According to DFT (r2SCAN), Au8In2Bi in P-1 has a hull distance of 46 meV atom⁻¹, a cohesive energy E_c of 3.19 eV per atom, a N(E_F) of 0.29 per eV per atom, a bare electronic specific heat coefficient γ of 7.5 mJ/(mol K²), a ρ_calc of 14.87 g/cm³ and a formation enthalpy with spin-orbit coupling of -0.042 eV per atom.

At the DFT (r2SCAN) level, MgPd₁₄Bi in P4/mmm, no. 123 shows a hull distance of 21 meV atom⁻¹, a cohesive energy E_c of 4.02 eV per atom, a N(E_F) of 1.10 per eV per atom, a bare electronic specific heat coefficient γ of 41.4 mJ/(mol K²), a ρ_calc of 11.53 g/cm³ and a formation enthalpy with spin-orbit coupling of -0.171 eV per atom.